{"compound": "wurtzite gallium(III) nitride", "system": "Ga interstitial neighboring Al incorporated on the Ga sublattice", "method": "HSE06", "remark": "the host may rearrange around Al_Ga–Ga_i(+1); shallow levels aren't counted", "lowest stable net charge [e]": 1}
{"compound": "RuTaTi2", "space_group": "P4/mmm, tetragonal", "method": "r2SCAN", "λ at the reflectance dip [nm]": 570, "reflectance at the dip [%]": 53}